First-principles data

Calculations on Bi2Cl in C2/m with r²SCAN+D4 yield a highest pure quadrupole resonance frequency of bismuth-209 of 272.0 MHz.
Calculations on rhombohedral Ba₂BiBr in R-3m with r²SCAN+rVV10 yield a highest pure quadrupole resonance frequency of bismuth-209 of 24.2 MHz.